Calculated properties

Calculations on InGa3N3Sb (Pm) with PET-OMat-S (machine-learned potential) yield a unit cell volume (Z = 1) of 148.4 Å³.
Calculations on W2C (P-31m) with PET-OMat-S (machine-learned potential) yield a unit cell volume of 114.1 Å³, a number of formula units Z of 3 and a volume per atom of 12.67 Å³.
Calculations on Mn3FeAl4 (P4/mmm) with r2SCAN yield a unit cell volume of 109.0 Å³ and a number of formula units Z of 1.
Calculations on Ba5Nb2O9(O2) (C2/c) with r²SCAN+rVV10 yield a unit cell volume (Z = 4) of 1147 Å³.
Calculations on SrAl2ZrO6 (R32) with PBEsol yield a unit cell volume (hexagonal axes, Z = 3) of 307.1 Å³ and a volume per atom of 10.24 Å³.
Calculations on IrGe (P6_3/mmc) with PBEsol yield a unit cell volume of 64.16 Å³ and a number of atoms in the cell of 4.
With r2SCAN, we obtain for TbNi2Sb2 (P4/nmm) a unit cell volume (Z = 2) of 191.8 Å³.
With r2SCAN, we obtain for Ruddlesden-Popper Sr2ZrO4 a unit cell volume (Z = 2) of 216.4 Å³.
With r²SCAN+rVV10, we obtain for ZnPdF6 (P2_1/c) a unit cell volume of 200.3 Å³ and a number of formula units Z of 2.
With Stillinger-Weber (force field), we obtain for HgCd4S5 (I-4) a unit cell volume of 497.9 Å³ and a number of formula units Z of 2.
Calculations on SrGaTlS4 (P4/nbm) with LDA yield a unit cell volume (14 atoms) of 322.8 Å³.
Calculations on AgPbVO4 (P-1) with r2SCAN yield a unit cell volume of 269.5 Å³ and a number of formula units Z of 2.
Calculations on TiV3Al2 (P4/nmm) with r2SCAN yield a unit cell volume of 181.1 Å³ and a number of atoms in the cell of 12.
With CHGNet 0.3.0 (machine-learned potential), we obtain for rutile MgF2 (P42/mnm) a unit cell volume (Z = 2) of 67.82 Å³ and a volume per atom of 11.30 Å³.
Calculations on TiMoC (I-4m2) with PET-OMat-S (machine-learned potential) yield a unit cell volume of 155.6 Å³, a number of formula units Z of 4 and a volume per atom of 12.97 Å³.
Calculations on L10 PdPt (P4/mmm) with EAM (force field) yield a unit cell volume of 29.49 Å³ and a number of atoms in the cell of 2.